Computed values

LaTe in Pm-3m was studied in GGA-PBE, where its volume of the conventional unit cell equals 61.26 Å³, its number of formula units Z equals 1 and its volume per atom equals 30.63 Å³.
Within r²SCAN, AgSbSn in Pmc21 is found to have a volume of the conventional unit cell (6 atoms) of 148.4 Å³.
ScHS in P-6m2 was studied in r²SCAN, where its volume of the conventional unit cell equals 37.38 Å³ and its number of formula units Z equals 1.
VC10N2H8F3 in I222 was studied in r2SCAN+rVV10, where its volume of the conventional unit cell (Z = 2) equals 463.7 Å³.
CaIrGe in Pnma was studied in r²SCAN, where its volume of the conventional unit cell (12 atoms) equals 225.4 Å³.
Within GGA-PBE, InGaNSb in Pmm2 is found to have a volume of the conventional unit cell (Z = 1) of 88.11 Å³ and a volume per atom of 22.03 Å³.
ScGa3Al3Sb7 in R3m was studied in r²SCAN, where its volume of the conventional unit cell (hexagonal axes, Z = 3) equals 1266 Å³.
Ti2Co3Ir in Pmn21 was studied in MACE-MPA-0 (machine-learned potential) (remark: doubtful: it relaxed to a cell whose proportions differ from the given one's by over 8%), where its volume of the conventional unit cell equals 152.7 Å³ and its number of atoms in the cell equals 12.
MgB2C2 in Pnnm was studied in r²SCAN, where its volume of the conventional unit cell (Z = 2) equals 92.00 Å³.
C12H14Cl2N2Zn in C2/c was studied in r2SCAN+rVV10, where its volume of the conventional unit cell equals 1285 Å³ and its number of formula units Z equals 4.
Within CHGNet 0.3.0 (machine-learned potential), Al5P2As3 in R3m is found to have a volume of the conventional unit cell (hexagonal axes) of 666.2 Å³ and a number of formula units Z of 3.
Within r2SCAN+rVV10, ZrS3 in P21/m is found to have a volume of the conventional unit cell (Z = 2) of 167.4 Å³ and a volume per atom of 20.92 Å³.
Zr2VCN2 in P-3m1 was studied in GGA-PBE (remark: doubtful), where its volume of the conventional unit cell (6 atoms) equals 67.75 Å³.
Within r2SCAN+rVV10, 2H-LaBr2 is found to have a volume of the conventional unit cell of 202.7 Å³ and a number of atoms in the cell of 6.
CdSnO3 in C2/m was studied in MACE-MPA-0 (machine-learned potential), where its volume of the conventional unit cell (Z = 4) equals 289.7 Å³.
Within r2SCAN-L, MgHgS2 in C2/m is found to have a volume of the conventional unit cell of 176.6 Å³ and a number of formula units Z of 2.
Within HSE, TiTaIrPtGe2 in R3m is found to have a volume of the conventional unit cell (hexagonal axes, 18 atoms) of 316.3 Å³.
CaMgLa2 in Fm-3m was studied in r2SCAN+SOC, where its volume of the conventional unit cell equals 560.8 Å³, its number of atoms in the cell equals 16 and its volume per atom equals 35.05 Å³.
Mn5Mo2 in I4/mmm was studied in HSE (remark: doubtful), where its volume of the conventional unit cell (14 atoms) equals 236.4 Å³.
Cu in Fm-3m was studied in GGA-PBE, where its volume of the conventional unit cell (4 atoms) equals 47.91 Å³.
spinel HgIn2S4 was studied in revPBE, where its volume of the conventional unit cell equals 1380 Å³ and its number of atoms in the cell equals 56.
Pb3Cd2S3F4 in C2 was studied in r²SCAN, where its volume of the conventional unit cell equals 510.5 Å³ and its number of atoms in the cell equals 24.
Within HSE, SrLaAsS in R3m is found to have a volume of the conventional unit cell (hexagonal axes) of 346.9 Å³ and a number of atoms in the cell of 12.
Within PBE+U, H4Pb2CuO4Br2 in P4mm is found to have a volume of the conventional unit cell of 211.8 Å³ and a number of atoms in the cell of 13.